Computed values

| Crystal | Symmetry | Theory | Result |
|---|---|---|---|
| Ti6WSn | No. 38 | DFT-r2SCAN | unit-cell volume (Z = 2) 277.1 Å³; volume per atom 17.32 Å³ |
| CaLa2PtO | P4/mmm | SevenNet-l3i5 (machine-learned potential) | unit-cell volume (Z = 1) 118.5 Å³ |
| LiTaI6 | No. 12 | HSE06+D3 | unit-cell volume 615.2 Å³; number of formula units Z 2 |
| zinc-blende MgS | - | AFQMC | unit-cell volume 180.4 Å³; number of formula units Z 4 |
| YbIrSn | No. 189 | DFT-r2SCAN | unit-cell volume (Z = 3) 187.5 Å³ |
| La3Al2I4 | No. 11 | DFT-r2SCAN | unit-cell volume 683.3 Å³; number of formula units Z 2 |
| CuTlO2 | No. 115 | DFT-r2SCAN | unit-cell volume (4 atoms) 57.26 Å³ |
| Fe2CoCu | Pmmm | PET-OMat-S (machine-learned potential) | unit-cell volume 45.72 Å³; number of formula units Z 1 |